Calculated properties

Calculations on Sc$_4$RhAu$_2$Ga in No. 166 (at 4.5 GPa) with PBEsol+DMFT yield an electronic specific heat coefficient of 11.944 mJ/(mol K²). With PBEsol+DMFT, we obtain for niobium monoselenide (NbSe) in No. 187 an electronic specific heat coefficient of 4.268 mJ/(mol K²). Calculations on MoMn$_2$Al in No. 225 with PBEsol+DMFT yield an electronic specific heat coefficient of 37.088 mJ/(mol K²). Calculations on Ni8Co3Sn(PO4)8 in P1 with a learned potential, harmonic, on a structure that the potential relaxed and DFT didn't yield an upper edge divided by lower edge of the lowest-frequency gap in the phonon spectrum computed with a machine-learning force field (1 without a gap) of 1.05, a zero-point energy from a machine-learned potential of 87.4 meV atom⁻¹ and a harmonic lattice entropy at 298 K from ML force field phonons of 858 J/(mol K). With DFT-r2SCAN, we obtain for Sr$_5$Ga$_6$ in No. 65 an energy above the hull (EAH) of 18 meV atom⁻¹, a cohesive energy per atom of 2.88 eV per atom, a N(E$_F$) of 0.67 per eV per atom, a band-structure Sommerfeld coefficient γ$_{band}$ of 17.4 mJ/(mol K²) and a ρ of 4.34 g/cm^3. Calculations on FeNi$_5$Al$_6$ in No. 65 with DFT-r2SCAN yield an energy above the hull (EAH) of 10 meV atom⁻¹, a cohesive energy per atom of 4.73 eV per atom, a N(E$_F$) of 0.36 per eV per atom, a band-structure Sommerfeld coefficient γ$_{band}$ of 10.1 mJ/(mol K²) and a ρ of 6.00 g/cm^3. With DFT-r2SCAN, we obtain for Sc$_2$Zr$_3$In$_3$ in No. 47 an energy above the hull (EAH) of 55 meV atom⁻¹, a cohesive energy per atom of 4.41 eV per atom, a N(E$_F$) of 0.84 per eV per atom, a band-structure Sommerfeld coefficient γ$_{band}$ of 15.92 mJ/(mol K²) and a ρ of 6.57 g/cm^3. Calculations on barium magnesium carbonate (BaMg(CO$_3$)$_2$) in No. 167 with DFT-r2SCAN yield a vibrational entropy S$_{vib}$ at T = 50 K of 21 J/(mol K), a vibrational entropy S$_{vib}$ at T = 100 K of 62 J/(mol K), a vibrational entropy S$_{vib}$ at T = 200 K of 136 J/(mol K), a vibrational entropy S$_{vib}$ at T = 298 K of 194 J/(mol K), a vibrational entropy S$_{vib}$ at T = 600 K of 322 J/(mol K) and a vibrational entropy S$_{vib}$ at T = 1000 K of 434 J/(mol K).